[r²SCAN+rVV10 shifted to the HSE06 gap] ordered Ga₀.₂Al₀.₈Sb (Imm2): calculated onset above band gap = 0.30 eV, onset of direct absorption at 10 per μm = 2.54 eV, direct absorption at 589 nm = 1.9 per μm, efficiency of an ideal solar cell 0.5 μm thick by direct absorption = 19.3 %
[r²SCAN+rVV10 shifted to the HSE06 gap] Pb4Te2SeS (P2/m): calculated onset above band gap = 0.31 eV, onset of direct absorption at 10 per μm = 1.77 eV, direct absorption at 589 nm = 30 per μm, efficiency of an ideal solar cell 0.5 μm thick by direct absorption = 23.6 %